{"formula": "CaIn2Se4", "sg": "No. 66", "xc": "r²SCAN+rVV10", "band gap pressure coefficient [meV/GPa]": -54.1, "theoretical band gap volume deformation potential [eV]": 1.95, "theoretical aV (lowest direct gap) [eV]": -1.02, "K [GPa]": 36.1}
{"formula": "Ge4K4Li2O13Ti", "sg": "No. 104", "xc": "DFT (r2SCAN)", "band gap pressure coefficient [meV/GPa]": 96.3, "theoretical band gap volume deformation potential [eV]": -4.87, "theoretical aV (lowest direct gap) [eV]": -4.36, "K [GPa]": 50.6}
{"formula": "ordered Sr0.75Ca0.25F2", "sg": "No. 139", "xc": "DFT (r2SCAN)", "band gap pressure coefficient [meV/GPa]": 68.6, "theoretical band gap volume deformation potential [eV]": -5.32, "theoretical aV (lowest direct gap) [eV]": -5.34, "K [GPa]": 77.7}
{"formula": "type-II clathrate silicon", "xc": "DFT (r2SCAN)", "band gap pressure coefficient [meV/GPa]": -24.7, "theoretical band gap volume deformation potential [eV]": 2.05, "theoretical aV (lowest direct gap) [eV]": 0.91, "K [GPa]": 82.7, "observed": "Si (diamond, Fd-3m): pressure slope of the gap -15 meV/GPa, bulk modulus 98 GPa"}
{"formula": "BaSnP2Se8", "sg": "P-3", "xc": "r²SCAN+rVV10", "band gap pressure coefficient [meV/GPa]": -33.1, "theoretical band gap volume deformation potential [eV]": 1.12, "theoretical aV (lowest direct gap) [eV]": 0.92, "K [GPa]": 33.7}